Calculated properties

Formula & Symmetry & Method & Result \\
\hline
HfSnGe$_2$O$_8$ & I-4, No. 82 & DFT (PBEsol) & unit cell volume (Z = 2) 247.3 Å³; volume per atom 10.30 Å³ \\
cesium ytterbium gallium selenide (CsYbGaSe$_3$) & Cmcm, No. 63 & DFT (r2SCAN) & unit cell volume (24 atoms) 760.1 Å³; volume per atom 31.67 Å³ \\
barium zirconium titanium oxide (Ba$_2$ZrTiO$_6$) & P4/mmm, No. 123 & rigid-ion Morse (force field) & unit cell volume (10 atoms) 138.5 Å³; volume per atom 13.85 Å³ \\
Ta-Pt compound Ta$_4$Pt$_3$ & P6/mmm, No. 191 & vdW-DF-C09 & unit cell volume 116.1 Å³; number of formula units Z 1; volume per atom 16.58 Å³ \\
Sr₂UMgO₆ & Fm3̄m & hybrid DFT (HSE06) & unit cell volume 552.8 Å³; number of formula units Z 4 \\
Mg-Lu compound MgLu$_2$ & R32, No. 155 & DFT (PBEsol) & unit cell volume (hexagonal axes, Z = 6) 471.9 Å³; volume per atom 26.22 Å³ \\
quartz (silica) & P3$_1$21, No. 152 & PET-OMAD-S (machine-learned potential) & unit cell volume 116.0 Å³; number of formula units Z 3 \\
ZnCd$_3$Te$_2$Se$_2$ & Cmm2, No. 35 & PET-OMat-S (machine-learned potential) & unit cell volume (16 atoms) 501.0 Å³ \\